First-principles data

## InAl2BP4 [P3m1]
DFT (PBEsol) results
unit cell volume: 154.9 Å³
number of atoms in the cell: 8

## TaWN2 [P-6m2]
PET-OMat-S (machine-learned potential) results
unit cell volume: 42.77 Å³
number of formula units Z: 1

## HgBa2 [I4/mmm]
MACE-MPA-0 (machine-learned potential) results
unit cell volume: 276.6 Å³
number of formula units Z: 2

## HfGe2SSe5 [Cm]
HSE06+D3 results
unit cell volume (18 atoms): 438.4 Å³

## Bi3Sr [C2/m]
DFT (r2SCAN) results
unit cell volume (16 atoms): 568.6 Å³

## SiGe [Cm]
PET-OMat-S (machine-learned potential) results
unit cell volume: 351.1 Å³
number of formula units Z: 8
volume per atom: 21.94 Å³

## Nb5Se2 [I4/mmm]
r²SCAN+rVV10 results
unit cell volume: 264.0 Å³
number of atoms in the cell: 14

## C2H6O6Zn [P21/c]
r²SCAN+rVV10 results
unit cell volume (Z = 4): 547.2 Å³

## AuCu3-type Pd3Sc
DFT (r2SCAN) results
unit cell volume (4 atoms): 62.76 Å³

## CuNiCo [I4mm]
DFT (PBEsol) results
unit cell volume: 64.25 Å³
number of atoms in the cell: 6

## VCo4GeO8 [P1]
PBE+U results
unit cell volume (Z = 1): 150.1 Å³

## ZnMgY2Cs2Se6 [Amm2]
DFT (PBEsol) results
unit cell volume: 716.5 Å³
number of atoms in the cell: 24
volume per atom: 29.86 Å³